r2SCAN predicts that Y3Zn3Sn2 (space group Cmcm) has a DOS at the Fermi level (SOC included) of 0.43 per eV per atom.
r2SCAN predicts that Hf2RuRh (space group Fm-3m, #225) has a DOS at the Fermi level (SOC included) of 0.75 per eV per atom and a cohesive energy including spin-orbit coupling of 6.71 eV atom⁻¹.
r2SCAN predicts that MnRh2Te2Se2 (space group C2/m) has a DOS at the Fermi level (SOC included) of 0.08 per eV per atom.
r2SCAN gives YPu4O10 (space group I4/m, #87) a DOS at the Fermi level (SOC included) of 0.37 per eV per atom.
r2SCAN predicts that Ca2ScPt7As3 (space group I-4m2, #119) has a DOS at the Fermi level (SOC included) of 0.31 per eV per atom.
r2SCAN predicts that V5W2Ir (space group I4/mmm, #139) has a DOS at the Fermi level (SOC included) of 0.42 per eV per atom and a cohesive energy including spin-orbit coupling of 5.88 eV atom⁻¹.
r2SCAN gives Ca6Si2Sb (space group Immm) a DOS at the Fermi level (SOC included) of 0.34 per eV per atom.
r2SCAN+rVV10 gives Ag5BiTe6 (space group C2/m, #12) a DOS at the Fermi level (SOC included) of 0.54 per eV per atom.
r2SCAN predicts that Zr6RhTe2 (space group P-62m, #189) has a DOS at the Fermi level (SOC included) of 0.60 per eV per atom.
r2SCAN gives Cu2HgSnSe3S (space group Cm) a DOS at the Fermi level (SOC included) of 0.003 per eV per atom.
r2SCAN gives Sc4IrPt2Zn (space group R-3m, #166) a DOS at the Fermi level (SOC included) of 0.47 per eV per atom and a cohesive energy including spin-orbit coupling of 5.32 eV atom⁻¹.
r2SCAN+rVV10 predicts that K3PaZr2Te6 (space group C2/m) has a DOS at the Fermi level (SOC included) of 0.15 per eV per atom.